C18H16O4S2 [P-1]
functional: r2SCAN+rVV10 shifted to the HSE06 gap
refractive index at long wavelengths: 2.03
electronic permittivity: 4.13
refractive index at 589 nm: 2.65
birefringence at long wavelengths: 0.755
birefringence at 589 nm: 1.988
onset of direct absorption at 1 per μm: 1.79 eV